First-principles data

## AcAu5In [I-4m2]
PBEsol with the coupling to phonons results
Sommerfeld coefficient: 11.32 mJ/(mol K²)

## SrYPt2As2 [P63/mmc]
PBEsol with the coupling to phonons results
Sommerfeld coefficient: 7.05 mJ/(mol K²)

## ScBeSiAs [P4/nmm]
PBEsol with the coupling to phonons results
Sommerfeld coefficient: 1.34 mJ/(mol K²)

## Rh2S [Fm-3m]
PBEsol with the coupling to phonons results
Sommerfeld coefficient: 12.11 mJ/(mol K²)

## L12 Pd3Au
PBEsol with the coupling to phonons results
Sommerfeld coefficient: 15.70 mJ/(mol K²)

## MgAl2 [Fd-3m]
PBEsol with the coupling to phonons results
Sommerfeld coefficient: 3.91 mJ/(mol K²)

## Ba2RhH4 [I4/mmm]
PBEsol with the coupling to phonons results
Sommerfeld coefficient: 6.26 mJ/(mol K²)

## LaPd [Cmcm]
PBEsol with the coupling to phonons results
Sommerfeld coefficient: 4.64 mJ/(mol K²)

## Ti2Os [I4/mmm]
PBEsol with the coupling to phonons results
Sommerfeld coefficient: 10.82 mJ/(mol K²)

## HgIn3 [R-3m]
PBEsol with the coupling to phonons results
Sommerfeld coefficient: 9.66 mJ/(mol K²)

## Sc3MgN [Pm-3m]
PBEsol with the coupling to phonons results
Sommerfeld coefficient: 28.05 mJ/(mol K²)

## CaAuP [P63/mmc]
PBEsol with the coupling to phonons results
Sommerfeld coefficient: 1.17 mJ/(mol K²)

## Sc3Zr2S4 [P-3m1]
PBEsol with the coupling to phonons results
Sommerfeld coefficient: 17.13 mJ/(mol K²)

## fluorite-type CuAl2 [Fm-3m]
PBEsol with the coupling to phonons results
Sommerfeld coefficient: 2.49 mJ/(mol K²)

## La4Yb [R-3m]
PBEsol with the coupling to phonons results
Sommerfeld coefficient: 63.19 mJ/(mol K²)

## LiTi2In3 [P4/mmm]
PBEsol with the coupling to phonons results
Sommerfeld coefficient: 10.43 mJ/(mol K²)